Simulation summary

Compound  Symmetry  System  Functional  Remark  Result
tetragonal NiMgCa2Sr  P4/mmm  -  DFT (r2SCAN)  metallic, and in good metals electrons carry most of the heat  B/G 1.64; longitudinal sound velocity vL 4.36 km/s; transverse sound velocity 2.53 km/s; average elastic wave velocity vm 2.81 km/s; θ_Debye 264 K; κ_min 0.52 W/(m·K)
amorphous Si81Al12Y7 oxynitride with 66% N  -  -  r2SCAN+rVV10  a learned potential made the glass  harmonic specific heat at 500 K 0.893 J/g·K; harmonic specific heat at 600 K 0.954 J/g·K
orthorhombic GeAsS  Pnna  nitrogen-for-sulfur substitution (N_S), in the growth that favours it most  r2SCAN+rVV10 with HSE06 band edges  -  energy of defect formation with the Fermi level at the gap centre 2.57 eV
monoclinic Sn9TiO20  C2/m  hydrogen interstitial (H_i), in the growth that favours it most  r2SCAN with HSE06 band edges  further charges may be stable  defect formation energy ΔHD,q (q = +1, EF = EV) -2.06 eV; defect formation energy ΔHD,q (q = 0, EF = EV) 0.77 eV
cubic GaP (110) with a cubic LaSn3 (110) overlayer  -  -  r2SCAN+rVV10 with HSE06 band edges  this method failed a lab check: a barrier's change between two metals on one substrate  Schottky barrier Φn 1.32 eV; Schottky barrier Φp 0.89 eV
amorphous Hf–Si–Al–Zr–O (15 at.% Hf, 9 at.% Si, 8.7 at.% Al, 2.1 at.% Zr and 65.2 at.% O)  -  -  r2SCAN with HSE06's shift  a learned potential made the glass  computed Tauc gap 5.788 eV; n at 633 nm 1.859
monoclinic NpTl2NaTe4  P2/m  -  r2SCAN+rVV10  -  abs(m_spin) on Np (SOC) 3.38 μB
tetragonal Ge2SiO6  P42/mnm  -  hybrid DFT (HSE06)  -  computed Eg 4.73 eV
AgTa4Te8  R-3m  -  r2SCAN+rVV10  -  unscreened free-carrier plasma energy ħω_p 2.78 eV; lowest bare plasma energy over all polarisations 1.36 eV; lowest bulk plasmon energy 17.87 eV; solar absorptance at zero transmittance 58 %; VLT (10 nm film) 55 %; width of the energy range where the principal components of Re ε differ in sign 0.00 eV
trigonal FeSrKF6  P312  -  r2SCAN+U  -  nearest-neighbour Fe–F distance 1.96 Å; nearest-neighbour Sr–F distance 2.45 Å; nearest-neighbour K–F distance 2.54 Å
tetragonal AgPdSrGe2  I-4m2  -  DFT (r2SCAN)  -  real part of the dielectric constant at a wavelength of 633 nm -3.0; imaginary part of the dielectric constant at a wavelength of 633 nm 9.3
Ru2AlB2  Cmmm  on the lattice of Fe2AlB2  DFT-PBEsol  -  mean nearest-neighbor separation 2.013 Å; average Ru-site bond length (6 nearest neighbors) 2.192 Å
cubic CsO4Br  F-43m  -  DFT-PBEsol  doubtful: two programs disagree under PBEsol; without LO-TO splitting  maximum zone-center phonon frequency (no LO-TO splitting) 848 cm⁻¹
NiTiF6  R-3  -  r2SCAN+U  -  15 component of the elastic stiffness tensor in Voigt notation -5.4 GPa
orthorhombic YLaSe3  Pnma  at 600 K  r2SCAN+rVV10  -  single-grain lattice thermal conductivity κl (a axis, 100 nm grain) 1.0 W/(m·K); lattice thermal conductivity κL of an individual 100 nm crystallite along the b axis 1.5 W/(m·K); lattice contribution to the thermal conductivity along c within one grain of size 100 nm 0.80 W/(m·K)
ScNiGe  Pnma  -  DFT (r2SCAN)  -  heat of formation -0.85 eV per atom
Sr5Mg8Hg4PbAs12  C2/m  -  r2SCAN+rVV10  -  calculated density 5.65 g/cc; energy relative to the most stable decomposition products 30 meV/atom; atomisation energy per atom 3.08 eV per atom
RbNpI2Br6  P-1  -  r2SCAN+rVV10  -  heat of formation -1.18 eV per atom
a-Al2O3 covered by largely disordered Tl3Mg, with 2 O/nm² at the interface  -  -  r2SCAN with HSE06 band edges  a learned potential made the glass; doubtful  Schottky barrier Φp 4.177 eV
triclinic CrGd6Si2S14  P1  -  DFT (r2SCAN)  -  E_above_hull 0.0 meV/atom; atomisation energy per atom 5.25 eV per atom; calculated density 5.12 g/cc
a-Al2O3 covered by PbZn  -  -  DFT (r2SCAN)  a learned potential made the glass  metal work function after separation from the dielectric 3.849 eV; unrelaxed work of separation 0.364 J m⁻²
CaCu5-type Co5Y  -  nickel-for-cobalt substitution (Ni_Co) (6-fold site), 10% Ni  DFT-PBEsol  -  density of states within about 0.4 eV of the Fermi energy 1.437 states/eV per atom; spin polarization near EF -63.70 %; net spin magnetic moment per cell 12.41 μB; maximum spin magnetic moment on a single atom 1.448 μB
orthorhombic TaLi4N3  Ibca  -  DFT (r2SCAN)  -  E_above_hull 0.0 meV/atom; atomisation energy per atom 4.63 eV per atom; calculated density 5.00 g/cc; heat of formation with spin-orbit effects included -1.052 eV per atom
trigonal Pd2SrBaP2  P-3m1  -  DFT (r2SCAN)  -  ε2 at 0.5 eV excluding the intraband (Drude) term 0.57; ε2 at 0.75 eV excluding the intraband (Drude) term 7.3; ε2 at 1 eV excluding the intraband (Drude) term 22; ε2 at 1.25 eV excluding the intraband (Drude) term 10; ε2 at 1.5 eV excluding the intraband (Drude) term 6.5; ε2 at 2 eV excluding the intraband (Drude) term 5.2